Computed values

Calculations on Cs2BaCu2F7 (space group I4/mmm) with r2SCAN+SOC yield an orbital moment μL of Cu for spins parallel to the c axis of 0.001 Bohr magnetons and an orbital magnetic moment of copper with spins along [110] of 0.065 Bohr magnetons.
With GGA-PBEsol, we obtain for Ba2Sb (space group I4/mmm) (-1.5% uniaxial strain along [110], other dimensions held) (remark: doubtful) an electronic density of states near the Fermi level (within about 0.2 eV) of 0.696 states/eV per atom.
Calculations on Ba3HfSe5 (space group C2/c) with PET-MAD, harmonic, on a structure that the potential relaxed and DFT didn't yield a minimum optical mode frequency at Γ from a machine-learning force field (MLFF, imaginary modes negative) of 25 cm^-1, a maximum phonon frequency at Γ from a machine-learned interatomic potential (no NAC) of 218 cm^-1, a MLIP-predicted frequency of the softest cell-doubling mode (negative for an unstable mode) of 19 cm^-1, a largest imaginary phonon frequency from a machine-learning potential (given as negative, 0 if none) of 0 cm^-1, a highest phonon frequency from a machine-learned interatomic potential of 221 cm^-1 and a mean phonon frequency ⟨ω⟩ (MLIP) of 107 cm^-1.
Calculations on AgGa₃As₂Se₂ (space group P4̄m2) with r2SCAN shifted to the HSE06 gap yield a refractive index at 589 nm (E ⊥ c) of 3.15 and a refractive index along the c axis at 589 nm of 3.41.
With HSE06 hybrid DFT, we obtain for MgGaAlTe₄ (space group I4̄) a theoretical Eg (direct) of 2.55 eV, a theoretical SOC-corrected band gap of 1.87 eV and a theoretical min. direct gap (incl. SOC) of 2.25 eV.
With r2SCAN meta-GGA, we obtain for Sr₃Au₄ (space group Immm) (remark: metallic, and in good metals electrons carry most of the heat) a Pugh's ratio B/G of 2.55, a vl of 2.87 km/s, a shear wave velocity of 1.46 km/s, an average acoustic velocity of 1.63 km/s, a Debye temperature TD of 160 K and a κL,min of 0.35 W m-1 K-1.
Calculations on TiMo₂Co (space group Imm2) with HSEsol yield a theoretical electronic band gap of 0.0 eV.
Calculations on Pnma ZrGe (110) covered by P3̄m1 TiTe₂ (0001) with r2SCAN+rVV10 yield a work of separation (WoS) of 0.774 J m-2, a d_min (film–substrate) of 2.84 Å and a contact potential difference of 1.24 eV.
Calculations on α-potassium erbium tungstate (at 300 K) with r2SCAN meta-GGA yield a phonon thermal conductivity of 2.6 W m-1 K-1, a κ_lat without phonon-isotope scattering of 2.6 W m-1 K-1, a lattice thermal conductivity at a crystallite size of 100 nm of 2.1 W m-1 K-1, a thermal diffusivity α (lattice only) of 1.1 mm²/s, an isochoric heat capacity per unit volume of 2.42 MJ/(m³ K) and a heat-capacity-weighted anharmonic linewidth (% of frequency) of 2.0.
Calculations on SrAg₂SiSe₄ (space group I222) with r2SCAN and r2SCAN+rVV10 (remark: signs depend on the cell's orientation) yield an electronic EO coefficient r52^el of 0.33 pm/V, an electronic EO coefficient r41^el of 0.35 pm/V and an electronic EO coefficient r63^el of 0.29 pm/V.
Calculations on Cr₂NbWN₄ (space group P3m1) (+0.8% biaxial strain in the (0001) plane) with r2SCAN meta-GGA yield an out-of-plane strain normal to (0001) of -0.656 %.
With r2SCAN meta-GGA, we obtain for Sc₂AgIn₅ (space group Pbam) a theoretical electronic band gap of 0.0 eV.
Calculations on a neutral vacancy on the S sublattice (next to 3 Zr) in a sheet of Zr₃TiS₈ (36-atom cell) with r2SCAN+D3(BJ)-ATM (remark: doubtful: the run may have ended in a false, metastable or unconverged electronic or spin state) yield a vacuum work function of 5.3 eV.
Calculations on Sr₃Ir₂Ga₉ (space group Immm) with r2SCAN meta-GGA yield an unscreened Drude plasma energy of 3.28 eV, a lowest principal unscreened plasma frequency of 2.32 eV, a lowest-energy plasmon of 13.41 eV, a LSPR quality factor −ε′/ε″ (λ = 633 nm) of 0.04, a solar-weighted absorptance of an optically thick sample of 43 % and a luminous transmittance T_lum for a 10 nm thin film of 26 %.
Calculations on PbCoHBP₂O₉ (space group P1̄) with r2SCAN+U yield a band-gap shift per unit pressure of -7.1 meV/GPa, a theoretical derivative of the band gap with respect to ln V of 0.49 eV, a theoretical derivative of the smallest direct gap with respect to ln V of 0.49 eV, a d ln μ/d ln V of the magnetic moment μ of 0.01 and a bulk modulus −V(∂P/∂V) of 68.9 GPa.
With r2SCAN meta-GGA, we obtain for Ca₂Ag₃GaSn₄ (space group P4̄m2) a per-atom electron population of the occupied Ag(4d) states of 9.8, a centroid of the occupied Ag 4d PDOS (EF = 0) of -5.43 eV, a per-atom electron population of the occupied Ga(4s) states of 1.2, a centroid of the occupied Ga 4s PDOS (EF = 0) of -6.77 eV, a per-atom electron population of the occupied Ga(4p) states of 2.3 and a centroid of the occupied Ga 4p PDOS (EF = 0) of -3.90 eV.
Calculations on the (211) surface of cubic perovskite SrFeO3 (space group Pm-3m) with r2SCAN meta-GGA yield a molecular NH₃ adsorption energy (DFT, r2SCAN) of -0.82 eV.
Calculations on Ag₃CuI₄ (space group I4̄2m) with r2SCAN+rVV10 shifted to the HSE06 gap yield a refractive index at 589 nm (E ⊥ c) of 2.32 and a refractive index along the c axis at 589 nm of 2.31.
With r2SCAN+rVV10, we obtain for SrCaIn2Br6 (space group R3) a convex hull distance ΔE_hull of 55 meV per atom, a cohesive energy (E_coh) of 3.50 eV atom⁻¹ and a theoretical density of 3.88 g/cm3.
Calculations on Ba on a lattice site in niobium (Nb) (6.25% Ba) with GGA-PBEsol yield an electronic density of states near the Fermi level (within about 0.4 eV) of 1.287 states/eV per atom.
Calculations on conduction electrons in Mg₂GaPN₄ (space group Pmn2₁) with HSE06+SOC yield a Seebeck coefficient (1e+18 cm⁻³ doping, 600 K) of -444 uV/K, a Seebeck coefficient (1e+19 cm⁻³ doping, 600 K) of -251 uV/K and a Seebeck coefficient (1e+20 cm⁻³ doping, 600 K) of -93 uV/K.
Calculations on TmCuGe (space group P6₃/mmc) with r2SCAN meta-GGA yield an unscreened Drude plasma energy of 2.96 eV, a lowest principal unscreened plasma frequency of 1.98 eV, a lowest-energy plasmon of 15.27 eV, a LSPR quality factor −ε′/ε″ (λ = 633 nm) of 0.16, a solar-weighted absorptance of an optically thick sample of 46 % and a luminous transmittance T_lum for a 10 nm thin film of 29 %.
Calculations on MnIr₃Al₄ (space group Pmmm) with r2SCAN meta-GGA yield a magnetic moment of 0.4 Bohr magnetons per atom.
With r2SCAN meta-GGA, we obtain for Sc2Mg7 (space group P-31m) an elastic modulus c11 of 85.7 GPa, an elastic modulus c12 of 24.9 GPa, an elastic modulus c13 of 14.3 GPa, an elastic modulus c33 of 102 GPa, an elastic modulus c44 of 27.1 GPa and an elastic modulus c15 of 18.7 GPa.